First-principles data

Cs2SbF5 (Cmcm) by r2SCAN -> cell volume 682.2 Å³, number of formula units Z 4, volume per atom 21.32 Å³
Ta2ZrNbN4 (Pmm2, #25) by r2SCAN+rVV10 -> cell volume (Z = 1) 86.96 Å³